Calculations on SnNb₄Ta (space group C2/m, #12) with r²SCAN yield an energy above hull (E_hull) of 118 meV atom⁻¹, an atomisation energy per atom of 6.22 eV/atom, an electronic density of states at the Fermi level N(EF) of 1.01 per eV per atom, a bare linear specific-heat coefficient γb of 14.34 mJ/(mol K²), a mass per unit volume of 9.96 g/cm^3 and a heat of formation with spin-orbit effects included of -0.061 eV/atom.
With r²SCAN, we obtain for Nb₄CAs₂ (space group Pbam, #55) an energy above hull (E_hull) of 59 meV atom⁻¹, an atomisation energy per atom of 6.24 eV/atom, an electronic density of states at the Fermi level N(EF) of 0.42 per eV per atom, a bare linear specific-heat coefficient γb of 6.93 mJ/(mol K²) and a mass per unit volume of 7.90 g/cm^3.
With r²SCAN, we obtain for ZrTi4Fe5 (space group P4/mmm) an energy above hull (E_hull) of 59 meV atom⁻¹, an atomisation energy per atom of 4.93 eV/atom, an electronic density of states at the Fermi level N(EF) of 0.67 per eV per atom, a bare linear specific-heat coefficient γb of 15.8 mJ/(mol K²) and a mass per unit volume of 6.59 g/cm^3.
With r²SCAN, we obtain for CoMg₂Si₂ (space group C2/m, #12) an energy above hull (E_hull) of 75 meV atom⁻¹, an atomisation energy per atom of 3.74 eV/atom, an electronic density of states at the Fermi level N(EF) of 0.31 per eV per atom, a bare linear specific-heat coefficient γb of 3.70 mJ/(mol K²) and a mass per unit volume of 3.50 g/cm^3.